A nanosheet of NbWSnS6 in Cm (1-layer) was studied in r2SCAN+D3(BJ), where its cleavage energy equals 0.40 J m-2.
A nanosheet of In2Ga6Se7S in Cm (2 layers thick) was studied in r2SCAN+D3(BJ), where its cleavage energy equals 0.28 J m-2.
Within r2SCAN+D3(BJ), a nanosheet of Pt4S5Te3 in Pm (2 layers thick) is found to have a cleavage energy of 0.55 J m-2.
A nanosheet of Ga4Se3S in Cm (1-layer) was studied in r2SCAN+D3(BJ), where its cleavage energy equals 0.26 J m-2.
Within r2SCAN+rVV10, a nanosheet of Hf4S7Se in Cm (1-layer) is found to have a cleavage energy of 0.29 J m-2.
A nanosheet of SnSSe in P2/m (2 layers thick) was studied in HSE06+D3, where its cleavage energy equals 0.22 J m-2.
A nanosheet of Mo4ReS9Te in Cm (2 layers thick) was studied in rVV10, where its cleavage energy equals 0.47 J m-2.
A nanosheet of PbGeI4 in C2/m (4 layers thick) was studied in rVV10, where its cleavage energy equals 0.27 J m-2.
Within PET-OMat-S+D3(BJ) (machine-learned potential), a nanosheet of platinum disulfide (PtS2) in P63mc (1-layer) is found to have a cleavage energy of 0.50 J m-2.
Within rVV10, a nanosheet of CrSb3S8 in R-3m (2 layers thick) is found to have a cleavage energy of 0.37 J m-2.
A nanosheet of vanadium diselenide (VSe2) in P-6m2 (2 layers thick) was studied in rVV10, where its cleavage energy equals 0.46 J m-2.
A nanosheet of H4NI phase III (1-layer) was studied in HSE06+D3, where its cleavage energy equals 0.24 J m-2.
A nanosheet of TaSe2H in R3m (3 layers thick) was studied in HSE06+D3, where its cleavage energy equals 0.34 J m-2.
Within HSE06+D3, a nanosheet of NbSe2Cl2 in P-1 (1-layer) is found to have a cleavage energy of 0.20 J m-2.
A sheet of RhSeI in P21/m (1 layer) was studied in r2SCAN+D3(BJ), where its cleavage energy equals 0.28 J m-2.
Within PET-MAD-S 1.6+D3(BJ) (machine-learned potential), a nanosheet of beta-tellurium monoiodide (1-layer) is found to have a cleavage energy of 0.24 J m-2.